r2SCAN+U gives rhombohedral TiNbO₂ (space group R3̄m) a formation energy of -2.43 eV/atom.

DFT-HSE06 gives the (100) facet of cubic ThPtSn (space group F4̄3m) (Pt-terminated, with ThSn beneath, from the bulk band edges) a surface ionization energy of 4.66 eV.

r2SCAN and r2SCAN+rVV10 predicts that orthorhombic MgCd₂Se₃ (space group Imm2) has a refractive indices for light polarised (along a) of 2.361, a refractive indices for light polarised (along b) of 2.350 and a refractive indices for light polarised (along c) of 2.347.

DFT-PBEsol predicts that HfNbC (space group Pmn21) has a formation energy of -0.59 eV/atom.

r2SCAN+rVV10 predicts that an InSe/WSeS heterobilayer has a binding energy of 14.41 meV/Å², a spacing of 3.42 Å and an interface dipole of 0.001 eV.

r2SCAN+U predicts that orthorhombic FeInGaO₄ (space group Imma) has a field gradient Vzz (Fe) of -17.6 ×10²¹ V/m², a field gradient's asymmetry (Fe) of 0.54, a field gradient Vzz (In) of -2.55 ×10²¹ V/m², a field gradient's asymmetry (In) of 0.83, a quadrupole coupling size (In) of 47.6 MHz and a highest NQR line (In) of 7.47 MHz.

r2SCAN+rVV10 gives triclinic C₃₅H₃₀BrFN₄O₄ (space group P1) a nearest neighbours (H–N) of 1.02 Å, a nearest neighbours (C–H) of 1.08 Å, a nearest neighbours (C–O) of 1.22 Å, a nearest neighbours (C–N) of 1.29 Å, a nearest neighbours (C–C) of 1.38 Å and a nearest neighbours (C–F) of 1.39 Å.

DFT-r2SCAN predicts that hexagonal Zr₃NiRhCuAl₃ (space group P6̄) has an absorption of a small sphere in water (400 to 700 nm) of 14 μm²/μm³ and an absorption of a small sphere in water (700 to 1350 nm) of 3.4 μm²/μm³.

DFT-r2SCAN predicts that Hf3Tc2In (space group P4/mmm) has a field gradient Vzz (Tc) of 5.47 ×10²¹ V/m², a field gradient's asymmetry (Tc) of 0.00, a quadrupole coupling size (Tc) of 17.0 MHz, a highest NQR line (Tc) of 2.84 MHz, a field gradient Vzz (In) of -2.45 ×10²¹ V/m² and a field gradient's asymmetry (In) of 0.00.

DFT-r2SCAN predicts that monoclinic PdAuTeO₆ (space group C2/c) (at 300 K) has a median speed (heat carriers along the worst direction) of 1.4 km/s and a median lifetime (heat carriers along the worst direction) of 25 ps.

DFT-HSE06 gives tetragonal B₄As₃P (space group I4̄2m) a lattice thermal conductivity along a at 300 K by the Boltzmann equation in HSE06 of 361.70 W/(m K), a lattice thermal conductivity along b at 300 K by the Boltzmann equation in HSE06 of 361.70 W/(m K), a lattice thermal conductivity along c at 300 K by the Boltzmann equation in HSE06 of 253.10 W/(m K), a free path beyond which half of the heat is carried at 300 K by the Boltzmann equation in HSE06 of 693.9 nm, a mean lattice thermal conductivity with one isotope of each element at 300 K by the Boltzmann equation in HSE06 of 342.55 W/(m K) and a share of the heat-carrying phonons' scattering that is by four-phonon collisions at 300 K by the Boltzmann equation in HSE06 of 6.0 %.

r2SCAN+rVV10 predicts that rhombohedral CaSn₂I₆ (space group R3̄m) has an energy above hull of 1 meV/atom, a cohesive energy of 2.95 eV/atom, a density of 4.72 g/cm³ and a formation energy with spin-orbit coupling of -0.944 eV/atom.

DFT-r2SCAN gives monoclinic Ag₄SiSe₄ (space group Cm) an energy above hull of 76 meV/atom, a cohesive energy of 3.14 eV/atom and a density of 6.27 g/cm³.

DFT-r2SCAN gives trigonal Ca₂Zn₂O₂SeTe (space group P3m1) (remark: without LO-TO splitting) a highest zone-center phonon of 596 cm-1.

DFT-r2SCAN predicts that RuSbS (space group P21/c) has a nearest neighbours (Ru–S) of 2.32 Å and a nearest neighbours (Sb–S) of 2.59 Å.

DFT-r2SCAN gives tetragonal YNbGa (space group P4/nmm) (remark: metallic, and in good metals electrons carry most of the heat) an electronic thermal conductivity by Wiedemann Franz at 300 K of 27 W/(m K), a bulk over shear modulus of 2.32, a longitudinal sound speed of 4.67 km/s, a transverse sound speed of 2.44 km/s, a mean sound speed of 2.73 km/s, a Debye temperature of 291 K and a minimum lattice thermal conductivity of 0.68 W/(m K).

r2SCAN+U and HSE06 predicts that monoclinic SrCa₃V₄O₁₂ (space group Pm) (remark: signs depend on the cell's orientation) has a piezoelectric stress coefficient (e31) of 1.48 C/m², a piezoelectric stress coefficient (e32) of -0.33 C/m², a piezoelectric stress coefficient (e33) of 0.40 C/m² and a piezoelectric stress coefficient (e35) of -0.17 C/m².

DFT-r2SCAN predicts that Ca2Pd5Ga5 (space group Pmmm) has an interband ε2 (3 eV) of 8.0 and an interband ε2 (5 eV) of 6.4.

DFT-r2SCAN gives rhombohedral Cu₃TaS₃Te (space group R3m) a lowest optical phonon at the zone centre (negative if imaginary) of 79.47 cm⁻¹, a mean lattice thermal conductivity at 300 K of 4.303 W/(m K), a lattice thermal conductivity across the c axis at 300 K of 4.208 W/(m K), a lattice thermal conductivity along the c axis at 300 K of 4.493 W/(m K) and a mean lattice thermal conductivity at 300 K with a single isotope of each element of 4.357 W/(m K).

DFT-HSE06 predicts that a substitutional Ta impurity at the Ti site (TaTi) in monoclinic ordered Hf₀.₆Ti₀.₄C (space group C2/m) (1 in 6) has a density of states within about 0.4 eV of the Fermi level of 0.111 states/eV per atom.

DFT-r2SCAN predicts that CsNa2LaCl6 (space group R3) (on the lattice of CsNa2YCl6) has a lowest optical phonon at the zone centre (negative if imaginary) of 44.34 cm⁻¹, a mean electronic relative permittivity of 2.625, a long-wavelength refractive index (mean over directions) of 1.620 and a birefringence (extraordinary less ordinary index) of -0.014.

r2SCAN with HSE06 band edges gives the S self-interstitial (Sᵢ) in perovskite CaHfS₃ (in the growth that favours it most) (remark: further charges may be stable) a formation energy with Fermi level at valence band top (charge -2) of 5.56 eV.

DFT-r2SCAN gives monoclinic V₄CN (space group P2₁/c) an elastic constant (C46) of -0.1 GPa.

r2SCAN+DMFT at 600 K with no U on the anions predicts that tetragonal Sr₅Ru₂O₉ (space group I4/mmm) (double counting: following, bands: r2scan, kelvin: 600, wavelength: 633) has a paramagnet's gap in DMFT's optics of 0.0 eV, a reflectance at 633 nm by DMFT of 11 %, an absorption coefficient at 633 nm by DMFT of 5.7 per μm, a weight of the conductivity under 0.5 eV by DMFT, as a share of the bands' of 78 %, a solar absorptance of a metal's flat surface by DMFT of 71 % and a daylight transmittance of a 10 nm film by DMFT of 84 %.

PBE0 gives Hf on Al's site next to a vacancy of O in α-Al2O3 (space group R-3c) a binding energy (positive if they attract) (Hf_Al(-1) + v_O(-2) → Hf_Al–v_O(-3)) of 3.47 eV.

DFT-r2SCAN gives hexagonal Hf₃Co₂Zn₃ (space group P6̄2m) a largest spin moment within a sphere of 0.78 μB, a mean spin splitting in the top 1 eV of filled states of 0.023 eV, a mean spin splitting in the bottom 1 eV of empty states of 0.012 eV, a largest spin polarisation of a current of 0.0 % and a best other order less best altermagnet of 4.2 meV per magnetic atom.

r2SCAN+rVV10 with HSE06 band edges predicts that Pn3̄m Cu₂O (110) on top of Fd3̄m CoCr₂O₄ (110) has a valence offset (film less substrate) of 1.25 eV and a conduction offset (film less substrate) of -0.65 eV.

DFT-r2SCAN predicts that the (100) facet of Cr3Si-type Nb₃Sb (Nb-terminated, with Nb₂Sb beneath) has a work function of 3.59 eV.

DFT-r2SCAN gives tetragonal ordered Mg₀.₂₅Zn₀.₇₅Al₃ (space group P4/mmm) a computed band gap of 0.00 eV.

r2SCAN+rVV10 predicts that the Fm3̄m Pt (110)/P2₁3 PdGa (110) interface has a work of separation of 4.27 J/m², a shortest distance across of 2.49 Å and a contact potential of 1.04 eV.

DFT-HSE06 predicts that a substitutional F impurity at the O site (FO) in H-LaBO₃ (site 4f at 0.34 0.02 0.67) has a transition level above valence band (+1/-1) of 4.77 eV and a transition level below conduction band (+1/-1) of 1.48 eV.

r2SCAN with HSE06 band edges predicts that a substitutional B impurity at the Si site (BSi) in tetragonal MgAl₂SiN₄ (space group I4̄2m) (remark: further charges may be stable) has a zero phonon line (electron capture at charge 0) of 2.75 eV, a relaxation energy (electron capture at charge 0) of 0.87 eV, a mean phonon energy (electron capture at charge 0) of 87 meV, a lower bound on the Huang Rhys factor (electron capture at charge 0) of 10.0, a classical barrier to nonradiative capture (electron capture at charge 0) of 1.01 eV and an emission peak if radiative (electron capture at charge 0) of 1.88 eV.